1. Sr2TiO3 (Immm): DFT-r2SCAN total spin moment per formula unit 0.00 μB
2. AsAu2CuO4 (P1): DFT-HSE06 total spin moment per formula unit 0.00 μB
3. S5Tl5U (C2/m): r2SCAN+rVV10 total spin moment per formula unit 0.00 μB
4. MnBeSeTe (P3m1): DFT-PBEsol (remark: another spin order may be lower) total spin moment per formula unit 4.74 μB
5. F4KLu (Cmcm): DFT-r2SCAN total spin moment per formula unit 0.00 μB
6. GeK2O4Zn (Pca21): DFT-r2SCAN total spin moment per formula unit 0.00 μB
7. CaCdSi (P63/mmc): DFT-r2SCAN total spin moment per formula unit 0.00 μB
8. Mg2Rh (I4/mmm): r2SCAN+rVV10 total spin moment per formula unit 0.00 μB
9. CsKPdPo2 (Pmmn): DFT-r2SCAN total spin moment per formula unit 0.00 μB
10. Mn2TaTi3 (P4/mmm): DFT-r2SCAN total spin moment per formula unit 0.85 μB
11. defect chalcopyrite CoGa2S4: DFT (LDA) (remark: other calculations of this phase find no net moment) total spin moment per formula unit 3.00 μB
12. NiTaF6 (Fm-3m): DFT-r2SCAN (remark: another spin order may be lower) total spin moment per formula unit 2.08 μB